Calculated properties

| formula | space group | functional | 400–700 nm absorption cross section per volume of a sphere in water in the small-particle limit [μm²/μm³] | 700–1350 nm absorption cross section per volume of a sphere in water in the small-particle limit [μm²/μm³] |
|---|---|---|---|---|
| Y2PdSn | No. 11 | r²SCAN | 23 | 5.2 |
| Ag8ZnAl2 | No. 12 | r²SCAN | 21 | 1.7 |
| La2NiAu | No. 11 | r²SCAN | 19 | 6.4 |
| Zr2SnSiTe2 | No. 115 | r²SCAN | 10 | 3.9 |
| Y3Al2Sn4 | No. 12 | r²SCAN | 11 | 4.4 |
| LaNi2In5 | Immm | r²SCAN | 13 | 4.9 |
| Li5Au2Tl | I4/mmm | r²SCAN | 15 | 2.8 |
| Pt6CdSn | No. 123 | r²SCAN | 12 | 3.5 |
| PtAuSb | No. 12 | r²SCAN | 15 | 3.4 |
| Pt9GaSn2 | No. 123 | r²SCAN | 9.5 | 2.1 |
| Pt4Sn | No. 87 | r²SCAN | 18 | 4.7 |
| SrRh6P4 | No. 187 | r²SCAN | 12 | 5.1 |
| Dy2Pd2Pb | No. 127 | r²SCAN | 15 | 6.1 |
| Mg2TiCo5B2 | No. 127 | r²SCAN | 14 | 5.3 |
| C15b HfNi5 | - | r²SCAN | 17 | 3.4 |
| Rh2SnBi | No. 26 | r²SCAN | 14 | 3.6 |
| PdAgAl2 | No. 123 | r²SCAN | 16 | 6.9 |
| Ca3Au2Zn | No. 123 | r²SCAN | 41 | 3.7 |
| BaRhZnIn | No. 160 | r²SCAN | 25 | 5.0 |
| BaNi2Sn2 | No. 12 | r²SCAN | 24 | 7.2 |
| Sc3PtSi3 | No. 12 | r²SCAN | 14 | 7.0 |
| Cu2ZrGa | No. 225 | r²SCAN | 13 | 7.9 |
| La3IrZn | Fmmm | r²SCAN | 17 | 4.1 |
| YPt4Ga2 | P42/mnm | r²SCAN | 15 | 4.8 |